At the r2SCAN meta-GGA level, orthorhombic CNiTa3 [Cmcm] shows a reflectivity for light of wavelength 450 nm of 45 %, a reflectivity for light of wavelength 550 nm of 53 %, a reflectivity for light of wavelength 633 nm of 57 % and a reflectivity for light of wavelength 650 nm of 57 %. According to r2SCAN+U, orthorhombic O4TaW [Cmmm] has a conduction-band effective mass along b of 0.52 m₀ and an electron effective mass along c of 0.60 m₀. According to r2SCAN meta-GGA, CaLa2RhO6 [P21/c] has a mean Rh spin moment together with the spin it induces in its surroundings of 1 Bohr magnetons. According to HISS, CGaV2 MAX phase (+3.6% [11-20] uniaxial strain) has a lowest zone-center optical phonon frequency (negative if imaginary) of 105.1 cm^-1. At the r2SCAN+rVV10 with HSE06 band edges level, rock-salt TbAs(100) on orthorhombic BaBr2(001) (remark: this method failed a lab check: a barrier's change between two metals on one substrate; 4f levels left out) shows a φ_Bn of 2.03 eV and a φ_Bp of 3.16 eV. According to r2SCAN+rVV10 with HSE06 band edges, the Cu_i defect in monoclinic O3PdSe [P21/m] (atomic chemical potentials pinned by the products of host decomposition) (remark: further charges may be stable) has a formation energy at the VBM for charge state +1 of 0.47 eV. At the r2SCAN meta-GGA level, monoclinic Al2Ca3P4 [C2/c] shows a highest polar LO phonon frequency of 456 cm^-1. According to PET-MAD-S 1.6 (machine-learned potential), tetragonal Fr2H3Rb [I4/mmm] has a V/N of 31.7 Å³/atom.